Bi1 In2 La1 S2 Te2 (space group P2/m) by r²SCAN => unit cell volume (8 atoms) 260.9 Å³
zinc-blende AlAs (space group F-43m) by GGA-PBEsol => unit cell volume 183.4 Å³, number of formula units Z 4
B2 Mn1 (space group Cmmm) by HISS (remark: not the ground state; doubtful: it relaxed to a cell whose proportions differ from the given one's by over 8%) => unit cell volume 54.49 Å³, number of formula units Z 2
O5 Si1 Ti1 Zn1 (space group Cc) by r²SCAN => unit cell volume (32 atoms) 300.2 Å³